[r2SCAN meta-GGA] BaCu2SiSeS3 (P1) (remark: signs depend on the cell's orientation): piezoelectric strain coefficient (d21) = 4.9 pC/N, piezoelectric strain coefficient (d22) = -1.8 pC/N, piezoelectric strain coefficient (d23) = 0.3 pC/N, piezoelectric strain coefficient (d24) = -20.5 pC/N, piezoelectric strain coefficient (d25) = 26.6 pC/N, piezoelectric strain coefficient (d26) = -2.5 pC/N
[r²SCAN+U and HSE06] Li2FeSiO4 (Pmn21) (remark: signs depend on the cell's orientation): piezoelectric strain coefficient (d15) = -4.8 pC/N, piezoelectric strain coefficient (d24) = -8.4 pC/N, piezoelectric strain coefficient (d31) = -3.9 pC/N, piezoelectric strain coefficient (d32) = -4.9 pC/N, piezoelectric strain coefficient (d33) = 11.1 pC/N
[r²SCAN+rVV10 and r²SCAN] Cd7MgTe8 (F-43m) (remark: signs depend on the cell's orientation): piezoelectric strain coefficient (d14) = 5.3 pC/N
[r²SCAN+U and HSE06] CoCr2MnO6 (R3) (remark: signs depend on the cell's orientation): piezoelectric strain coefficient (d11) = 1.1 pC/N, piezoelectric strain coefficient (d14) = 1.5 pC/N, piezoelectric strain coefficient (d15) = 1.5 pC/N, piezoelectric strain coefficient (d22) = 0.2 pC/N, piezoelectric strain coefficient (d31) = 0.6 pC/N, piezoelectric strain coefficient (d33) = -0.5 pC/N
[r²SCAN+U and HSE06] HfO7Si2V (C2) (remark: signs depend on the cell's orientation): piezoelectric strain coefficient (d14) = -2.4 pC/N, piezoelectric strain coefficient (d16) = 0.2 pC/N, piezoelectric strain coefficient (d21) = 0.6 pC/N, piezoelectric strain coefficient (d22) = 0.2 pC/N, piezoelectric strain coefficient (d23) = 0.4 pC/N, piezoelectric strain coefficient (d25) = -1.6 pC/N
[r2SCAN meta-GGA] La11O24Y5 (C2) (remark: signs depend on the cell's orientation): piezoelectric strain coefficient (d14) = 0.3 pC/N, piezoelectric strain coefficient (d16) = 0.2 pC/N, piezoelectric strain coefficient (d21) = 0.0 pC/N, piezoelectric strain coefficient (d22) = 0.4 pC/N, piezoelectric strain coefficient (d23) = 0.2 pC/N, piezoelectric strain coefficient (d25) = 0.3 pC/N
[r2SCAN meta-GGA] Ca2La2MgO12Ti3 (P1) (remark: signs depend on the cell's orientation): piezoelectric strain coefficient (d11) = 4.6 pC/N, piezoelectric strain coefficient (d12) = 18.2 pC/N, piezoelectric strain coefficient (d13) = -3.1 pC/N, piezoelectric strain coefficient (d14) = 13.5 pC/N, piezoelectric strain coefficient (d15) = -3.3 pC/N, piezoelectric strain coefficient (d16) = 6.3 pC/N
[r²SCAN+rVV10 and r²SCAN] wurtzite-stannite Ag2HgS4Sn (remark: signs depend on the cell's orientation): piezoelectric strain coefficient (d15) = 32.5 pC/N, piezoelectric strain coefficient (d24) = 25.8 pC/N, piezoelectric strain coefficient (d31) = 2.1 pC/N, piezoelectric strain coefficient (d32) = 14.1 pC/N, piezoelectric strain coefficient (d33) = -15.1 pC/N